DFT results

crystal; symmetry; functional; remark; result
MoV2HfO6; R3; MS-PBEl; other calculations of this phase find no net moment; total spin moment per formula unit 2.06 μB
Fe2B2O5; P-1; r2SCAN+rVV10; in its own antiferromagnetic order; total spin moment 0.00 μB/formula unit
SnPtS4; P2/c; r2SCAN+rVV10; -; total spin moment per formula unit 0.00 μB
InPt2U; I4/mmm; rev-vdW-DF2; -; net moment 0.00 μB/formula unit
FeCu2OF5; P31; r2SCAN meta-GGA; another spin order may be lower; magnetic moment 2.99 μB/formula unit
ZnRh14Mn; Amm2; r2SCAN meta-GGA; -; net moment per formula unit 0.00 μB
EuLi2SiSe4; I-42m; r2SCAN meta-GGA; -; net moment 0.00 μB/formula unit
Hf5B6; Cmmm; r2SCAN meta-GGA; -; total spin moment 0.00 μB/formula unit